Calculated properties

r2SCAN run on YScInN₃ in Imm2, No. 44 finished: unit cell volume (Z = 2) = 155.6 Å³
MACE-MPA-0 (machine-learned potential) run on ditantalum silicide in I4/mcm, No. 140 finished: unit-cell volume = 194.3 Å³, number of atoms in the cell = 12, volume per atom = 16.20 Å³
PET-MAD-S 1.6 (machine-learned potential) run on strontium nitride hydride in R3̄m, No. 166 finished: unit cell volume (hexagonal axes) = 237.6 Å³, number of atoms in the cell = 12
PBEsol run on MgCuO₂ in P6̄m2, No. 187 finished: unit cell volume (Z = 1) = 43.48 Å³